First-principles data

At the SevenNet-0 (machine-learned potential) level, Al3P2As in P3m1 shows a unit cell volume (Z = 1) of 129.8 Å³. According to WC, ZnCdSn₂Sb₄ in No. 82 has a cell volume (16 atoms) of 533.7 Å³. At the r2SCAN level, La₂Ru₃ in No. 43 shows a cell volume V (40 atoms) of 892.4 Å³. According to r2SCAN+rVV10, Ba₆Bi₃O₂ in No. 139 has a cell volume (Z = 2) of 799.5 Å³. According to MS1, Sr₂BaAl in No. 99 has a unit cell volume (Z = 1) of 184.4 Å³. According to r2SCAN, EuPt4In in F-43m has a unit cell volume (Z = 4) of 446.2 Å³. At the MS0 level, MgZnSSe in No. 25 shows a volume of the conventional unit cell of 91.35 Å³, a number of formula units Z of 1 and a volume per atom of 22.84 Å³. At the PBE level, Th2S3-type Ti2O3 in Pnma shows a unit cell volume (20 atoms) of 183.6 Å³. At the rVV10 level, C₈H₁₀ in No. 14 shows a unit cell volume of 610.0 Å³, a number of atoms in the cell of 72 and a volume per atom of 8.473 Å³. At the r2SCAN+rVV10 level, CsBiTi2O6 in P4/mmm shows a cell volume of 157.4 Å³ and a number of atoms in the cell of 10. According to PBEsol, TaNbC₂ in No. 187 has a cell volume of 51.49 Å³, a number of formula units Z of 1 and a volume per atom of 12.87 Å³. According to SevenNet-l3i5 (machine-learned potential), W₂GeSiO₈ in No. 82 has a unit cell volume of 246.2 Å³ and a number of atoms in the cell of 24. According to LDA, Ge₂SbScTe₅ in No. 156 has a unit cell volume (Z = 1) of 244.4 Å³. According to r2SCAN, Li₃CuAl₄Si₈O₂₄ in No. 3 has a conventional cell volume of 392.0 Å³ and a number of formula units Z of 1. At the r2SCAN level, NbP in No. 109 shows a cell volume V of 127.4 Å³ and a number of atoms in the cell of 8. According to r2SCAN, Ag₂Co₂O₇ in No. 227 has a unit cell volume of 887.9 Å³ and a number of atoms in the cell of 88. At the PET-MAD-S 1.6 (machine-learned potential) level, ordered W₀.₅Mo₀.₅O₃ in No. 123 shows a unit cell volume of 109.2 Å³ and a number of atoms in the cell of 8. According to PBE, Ni3Ga in Pm-3m has a unit cell volume (4 atoms) of 46.12 Å³ and a volume per atom of 11.53 Å³. According to PET-OMat-S (machine-learned potential), YbVO₄ in No. 141 has a cell volume of 316.5 Å³, a number of formula units Z of 4 and a volume per atom of 13.19 Å³. According to r2SCAN, Ba₄SnF₁₀ in No. 87 has a unit cell volume of 572.7 Å³ and a number of atoms in the cell of 30. At the r2SCAN level, Ti₄Nb₂Zn₃C₃ in No. 15 shows a volume of the unit cell of 660.5 Å³ and a number of formula units Z of 4. According to r2SCAN, RbAsCl₃F in No. 1 has a conventional cell volume of 179.7 Å³ and a number of atoms in the cell of 6. According to r2SCAN+rVV10, RbIF₂ in No. 166 has a conventional cell volume (hexagonal axes, 12 atoms) of 281.2 Å³ and a volume per atom of 23.43 Å³. According to r2SCAN, AgIrZn₂ in No. 119 has a unit cell volume (8 atoms) of 116.6 Å³. According to r2SCAN, FePdP in No. 189 has a unit cell volume of 114.8 Å³, a number of formula units Z of 3 and a volume per atom of 12.75 Å³. According to rVV10, WMoSTe3 in P3m1 has a cell volume V of 146.7 Å³, a number of formula units Z of 1 and a volume per atom of 24.46 Å³. According to PBEsol, BaCaLaNbO₆ in No. 8 has a volume of the unit cell of 297.7 Å³ and a number of formula units Z of 2. At the PET-MAD-S 1.6 (machine-learned potential) level, ZrTi₂NbN₄ in No. 65 shows a unit-cell volume (16 atoms) of 169.5 Å³. At the r2SCAN level, Cu₉P₄ in No. 221 shows a unit cell volume (13 atoms) of 169.1 Å³. At the PBEsol level, Sr₃CaPb₂Ti₂O₁₂ in No. 81 shows a unit cell volume of 259.0 Å³ and a number of atoms in the cell of 20. At the r2SCAN+U level, Fe₂₀TiO₃₂ in No. 155 shows a unit-cell volume (hexagonal axes, Z = 3) of 1762 Å³ and a volume per atom of 11.08 Å³. According to r2SCAN, La₂AlB₁₀ in No. 119 has a unit cell volume of 914.2 Å³, a number of formula units Z of 6 and a volume per atom of 11.72 Å³.